| Crystal | Symmetry | System | expt. | Method | Result |
|---|---|---|---|---|---|
| HfN4V3 | P4/mmm, tetragonal | - | - | DFT-PBEsol | C33 568.0 GPa; C44 123.7 GPa; ν (Hill average) 0.271; isotropic aggregate V_P 7.698 km/s; S-wave velocity of the polycrystalline material 4.314 km/s; θ_D from elastic constants 678.1 K |
| Al5Ga2 | R-3m, rhombohedral | N(i)⁰ center, 28-atom cell, Ga-rich growth conditions | - | MACE-MPA-0 (machine-learned potential) | formation energy E_f -1.30 eV |
| bismuth tantalate (BiTaO4) | C2/c, monoclinic | - | BiTaO4 (phase not stated): density = 9.149 g/cm³ (from XRD lattice parameters) | r2SCAN+D3 | D_calc 9.13 g/cc; formation energy ΔE_cp relative to the most competing phases 9 meV/atom |
| GePtZn6 | Fm-3m, cubic | - | - | DFT-PBEsol | ΔE_f -0.12 eV atom⁻¹ |
| CuRb2Se4Ta | Fddd, orthorhombic | - | - | DFT-r2SCAN | D_calc 4.81 g/cc; formation energy ΔE_cp relative to the most competing phases -148 meV/atom; E_coh 4.07 eV atom⁻¹ |
| Ba2Sr2Ta2O9 | P-3m1 | - | - | r2SCANh | magnetic moment per atom 0.00 μB/atom |
| ordered NbAs0.5P0.5 | Imm2, orthorhombic | - | - | PET-OMat-S (machine-learned potential) | ΔE_f -0.82 eV atom⁻¹ |
| Mg2Sn2As3 | R3m | neutral Mg-on-Sn antisite (6-fold site), 28-atom cell | - | PW91 | average DOS within approximately ±0.4 eV of the Fermi level 0.337 states/eV per atom |
| shandite Ni3Pb2S2 | - | - | - | DFT-PBEsol | lowest ω_opt(Γ) (< 0 if imaginary) 57.34 cm^-1 |
| β-silicon nitride | - | at 10 GPa | - | SevenNet-l3i5 (machine-learned potential) | lowest ω_opt(Γ) (< 0 if imaginary) 153.3 cm^-1 |
| Bi2O2PdS2 | Immm, orthorhombic | - | - | DFT-HSE06 | calculated minimum direct band gap 2.21 eV; D_calc 8.10 g/cc |
| barium antimonate (BaSb2O6) | P-31m, trigonal | - | - | DFT-r2SCAN | D_calc 5.56 g/cc; formation energy ΔE_cp relative to the most competing phases -155 meV/atom; E_coh 4.76 eV atom⁻¹ |